Computed values

DFT-r2SCAN gives CaZnPb (P6_3/mmc) an elastic constant (C11) of 107 GPa, an elastic constant (C12) of 39.0 GPa, an elastic constant (C13) of 19.4 GPa, an elastic constant (C33) of 42.9 GPa and an elastic constant (C44) of 25.0 GPa.
r²SCAN+rVV10 gives CdTe(100) [F-43m]/CdZnTe2(001) [P-4m2] [zincblende (100)], fit 4 a work of separation of 1.50 J/m², a shortest distance across of 2.65 Å and an interface dipole of -0.05 eV.
DFT-r2SCAN gives Ti3W2MoB4 (Amm2) an elastic constant (C11) of 505 GPa, an elastic constant (C12) of 146 GPa, an elastic constant (C13) of 145 GPa, an elastic constant (C22) of 514 GPa, an elastic constant (C23) of 148 GPa and an elastic constant (C33) of 503 GPa.
r²SCAN+U gives La3AgFe4O12 (Pm) a largest spin moment within a sphere of 3.70 μB and a best other order less best altermagnet of -0.3 meV per magnetic atom.
r²SCAN + spin-orbit coupling gives La2MnAgN (P4/mmm) an orbital moments (spins along c, Ag) of -0.002 μB and an orbital moments (spins along a, Ag) of -0.001 μB.
r²SCAN+rVV10 gives C4H12Cl3N4O2Rh (P-1) a mean Bader basin volume (Rh) of 12.8 Å³, a mean Bader basin volume (C) of 8.5 Å³, a mean Bader basin volume (O) of 14.5 Å³, a mean Bader basin volume (N) of 12.9 Å³, a mean Bader basin volume (H) of 4.8 Å³ and a mean Bader basin volume (Cl) of 32.9 Å³.
DFT-r2SCAN gives LaPdCuSi2 (I-4m2) an absorption of a small sphere in water (400 to 700 nm) of 19 μm²/μm³ and an absorption of a small sphere in water (700 to 1350 nm) of 8.2 μm²/μm³.
r²SCAN+rVV10 predicts that SeF (P1) has an elastic constant (C11) of 57.3 GPa, an elastic constant (C12) of 9.3 GPa, an elastic constant (C13) of 4.4 GPa, an elastic constant (C22) of 19.2 GPa, an elastic constant (C23) of 5.5 GPa and an elastic constant (C33) of 21.3 GPa.